DFT results

Q: What does r²SCAN give for V6PtAl5 (Immm)?
A: The plasma frequency is 2.76 eV, the rms Fermi velocity is 3.48 ×10⁵ m/s, the resistivity times mean free path is 23.5 ×10⁻¹⁶ Ω m², the lowest plasma frequency is 2.11 eV, the highest plasma frequency is 3.53 eV and the resistivity times mean free path along best axis is 14.3 ×10⁻¹⁶ Ω m².

Q: What does r2SCAN+rVV10 give for K$_{3}$MgBr$_{6}$ (Cmc2$_{1}$)?
A: The plasma frequency is 2.06 eV, the rms Fermi velocity is 9.91 ×10⁵ m/s, the resistivity times mean free path is 114 ×10⁻¹⁶ Ω m², the lowest plasma frequency is 0.00 eV, the highest plasma frequency is 3.57 eV and the resistivity times mean free path along best axis is 38.0 ×10⁻¹⁶ Ω m².

Q: What does r²SCAN give for ScPdAuIn (F$\bar{4}$3m)?
A: The plasma frequency is 5.77 eV, the rms Fermi velocity is 6.99 ×10⁵ m/s and the resistivity times mean free path is 10.6 ×10⁻¹⁶ Ω m².

Task: estimate the r²SCAN result for La$_{5}$Ru$_{2}$Pt (I4/mcm).
Answer: plasma frequency 2.50 eV, rms Fermi velocity 3.05 ×10⁵ m/s, resistivity times mean free path 26.2 ×10⁻¹⁶ Ω m², lowest plasma frequency 2.31 eV, highest plasma frequency 2.84 eV and resistivity times mean free path along best axis 21.2 ×10⁻¹⁶ Ω m²

Q: What does r²SCAN give for Ba$_{3}$Ir$_{2}$Zn$_{7}$ (I4/mmm)?
A: The plasma frequency is 2.01 eV, the rms Fermi velocity is 3.51 ×10⁵ m/s, the resistivity times mean free path is 47.5 ×10⁻¹⁶ Ω m², the lowest plasma frequency is 1.74 eV, the highest plasma frequency is 2.13 eV and the resistivity times mean free path along best axis is 42.6 ×10⁻¹⁶ Ω m².

Task: estimate the r²SCAN result for LaAu$_{2}$GaAl$_{4}$ (P4/nmm).
Answer: plasma frequency 4.66 eV, rms Fermi velocity 8.56 ×10⁵ m/s, resistivity times mean free path 20.9 ×10⁻¹⁶ Ω m², lowest plasma frequency 2.95 eV, highest plasma frequency 5.31 eV and resistivity times mean free path along best axis 16.6 ×10⁻¹⁶ Ω m²

Task: estimate the r²SCAN result for MAX-phase Mo$_{2}$GaC.
Answer: plasma frequency 5.26 eV, rms Fermi velocity 5.06 ×10⁵ m/s, resistivity times mean free path 9.31 ×10⁻¹⁶ Ω m², lowest plasma frequency 3.82 eV, highest plasma frequency 5.85 eV and resistivity times mean free path along best axis 7.68 ×10⁻¹⁶ Ω m²

Task: estimate the r²SCAN result for MnBe$_{12}$ (I4/mmm).
Answer: plasma frequency 4.16 eV, rms Fermi velocity 5.47 ×10⁵ m/s, resistivity times mean free path 17.5 ×10⁻¹⁶ Ω m², lowest plasma frequency 3.75 eV, highest plasma frequency 4.88 eV and resistivity times mean free path along best axis 12.9 ×10⁻¹⁶ Ω m²

Task: estimate the r²SCAN result for BaCaCu2P2 (P-3m1).
Answer: plasma frequency 1.45 eV, rms Fermi velocity 3.11 ×10⁵ m/s, resistivity times mean free path 84.6 ×10⁻¹⁶ Ω m², lowest plasma frequency 0.65 eV, highest plasma frequency 1.71 eV and resistivity times mean free path along best axis 62.3 ×10⁻¹⁶ Ω m²

Task: estimate the r²SCAN result for Y$_{3}$ScAg$_{4}$ (P4/mmm).
Answer: plasma frequency 4.68 eV, rms Fermi velocity 5.66 ×10⁵ m/s, resistivity times mean free path 13.1 ×10⁻¹⁶ Ω m², lowest plasma frequency 4.19 eV, highest plasma frequency 4.90 eV and resistivity times mean free path along best axis 11.8 ×10⁻¹⁶ Ω m²

Q: What does r²SCAN give for ZnGa$_{2}$Al$_{4}$ (R$\bar{3}$m)?
A: The plasma frequency is 10.14 eV, the rms Fermi velocity is 13.6 ×10⁵ m/s, the resistivity times mean free path is 6.98 ×10⁻¹⁶ Ω m², the lowest plasma frequency is 10.03 eV, the highest plasma frequency is 10.34 eV and the resistivity times mean free path along best axis is 6.75 ×10⁻¹⁶ Ω m².

Task: estimate the r²SCAN result for Hf$_{2}$Ru$_{5}$AlB$_{2}$ (P4/mbm).
Answer: plasma frequency 3.61 eV, rms Fermi velocity 3.46 ×10⁵ m/s, resistivity times mean free path 15.2 ×10⁻¹⁶ Ω m², lowest plasma frequency 2.66 eV, highest plasma frequency 4.99 eV and resistivity times mean free path along best axis 9.10 ×10⁻¹⁶ Ω m²

Task: estimate the r²SCAN result for beta-MoB2 (R-3m).
Answer: plasma frequency 6.27 eV, rms Fermi velocity 6.76 ×10⁵ m/s, resistivity times mean free path 8.89 ×10⁻¹⁶ Ω m², lowest plasma frequency 5.55 eV, highest plasma frequency 7.52 eV and resistivity times mean free path along best axis 6.87 ×10⁻¹⁶ Ω m²

Task: estimate the r²SCAN result for VCr$_{2}$Ge (Ama2).
Answer: plasma frequency 2.47 eV, rms Fermi velocity 2.38 ×10⁵ m/s, resistivity times mean free path 20.4 ×10⁻¹⁶ Ω m², lowest plasma frequency 1.95 eV, highest plasma frequency 3.05 eV and resistivity times mean free path along best axis 13.6 ×10⁻¹⁶ Ω m²

Task: estimate the r²SCAN result for Sr$_{2}$Ca$_{3}$Si$_{4}$ (P2$_{1}$/c).
Answer: plasma frequency 1.46 eV, rms Fermi velocity 1.72 ×10⁵ m/s, resistivity times mean free path 45.0 ×10⁻¹⁶ Ω m², lowest plasma frequency 1.14 eV, highest plasma frequency 1.68 eV and resistivity times mean free path along best axis 38.8 ×10⁻¹⁶ Ω m²

Task: estimate the r²SCAN result for BaYPd$_{10}$ (Pmmm).
Answer: plasma frequency 3.74 eV, rms Fermi velocity 3.20 ×10⁵ m/s, resistivity times mean free path 12.7 ×10⁻¹⁶ Ω m², lowest plasma frequency 2.83 eV, highest plasma frequency 4.61 eV and resistivity times mean free path along best axis 8.31 ×10⁻¹⁶ Ω m²